{"compound": "AlAgSr", "space_group": "C2/m, #12", "method": "r²SCAN", "total magnetic moment [μB per formula unit]": 0.00}
{"compound": "Fe2YGe2", "space_group": "I4/mmm, #139", "method": "GGA-PBE", "total magnetic moment per formula unit [μB]": 0.00}
{"compound": "AmCe3O8", "space_group": "R-3m, #166", "method": "r²SCAN", "net moment per formula unit [μB]": 5.00}
{"compound": "Cr5Si", "space_group": "Cmmm", "method": "r²SCAN", "net magnetic moment per f.u. [μ_B]": 0.00}
{"compound": "Rb3CrO7C2", "space_group": "Cmmm, #65", "method": "r2SCAN+U", "net moment per formula unit [μB]": 0.00}
{"compound": "BaCaO4", "space_group": "P-1, #2", "method": "PBE0", "net moment [μB/formula unit]": 0.00}
{"compound": "RuS2", "space_group": "I-4m2, #119", "method": "r²SCAN", "total spin moment [μB per formula unit]": 0.00}
{"compound": "Pd2NiRb2O6", "space_group": "C2/m, #12", "method": "r2SCAN+U", "net magnetic moment [μB/formula unit]": 0.00}
{"compound": "IrFeBiO6", "space_group": "P312, #149", "method": "r2SCAN+U", "total moment μ_tot [μB per formula unit]": 0.00}
{"compound": "Sr3PrMg8(PO4)8", "space_group": "P1", "method": "GGA-PBEsol", "remark": "4f moments left out; the magnetic order is undecided", "total spin moment [μB per formula unit]": 0.98}
{"compound": "Ta8C7", "space_group": "P-3m1, #164", "method": "r²SCAN", "net magnetic moment per f.u. [μ_B]": 0.00}
{"compound": "HgZr3N2", "space_group": "P63/mmc", "method": "r²SCAN", "magnetic moment [μB/formula unit]": 0.00}
{"compound": "Al2EuSi2", "space_group": "P-3m1, #164", "method": "r²SCAN", "magnetic moment [μB per formula unit]": 6.91}
{"compound": "GaCoRuZr", "space_group": "P4/nmm, #129", "method": "GGA-PBEsol", "net magnetic moment [μB/formula unit]": 0.16}
{"compound": "Ba2GdNbO6", "space_group": "Fm-3m", "method": "r²SCAN", "magnetic moment per formula unit [μB]": 7.0}
{"compound": "Rh2CaO6", "space_group": "P-31m, #162", "method": "MS1", "remark": "other calculations of this phase find no net moment", "net magnetic moment [μB per formula unit]": 4.00}
{"compound": "V2FeO4", "space_group": "Fd-3m, #227", "method": "DFT-LDA", "total spin moment per formula unit [μB]": 1.69}
{"compound": "Au2P5", "space_group": "C2/m", "method": "r²SCAN", "total magnetic moment [μB/formula unit]": 0.00}
{"compound": "ThCs4O4", "space_group": "P42/nmc, #137", "method": "r²SCAN", "total magnetic moment [μB per formula unit]": 0.00}
{"compound": "UAsSe", "space_group": "P4/nmm, #129", "method": "r²SCAN", "total moment μ_tot [μB per formula unit]": 2.66}
{"compound": "Pt6NbHf", "space_group": "P63/mmc, #194", "method": "r²SCAN", "total moment μ_tot [μB per formula unit]": 0.00}
{"compound": "Sn2Ta2O7", "space_group": "P1", "method": "r2SCAN+rVV10", "magnetic moment per formula unit [μB]": 0.00}
{"compound": "Mn2SrBaAs4", "space_group": "Pmn21, #31", "method": "r²SCAN", "magnetic moment per formula unit [μB]": 0.00}
{"compound": "Fe2Mo3Cr", "space_group": "Amm2, #38", "method": "SCAN+rVV10", "remark": "doubtful; another spin order may be lower", "total magnetic moment [μB per formula unit]": 3.96}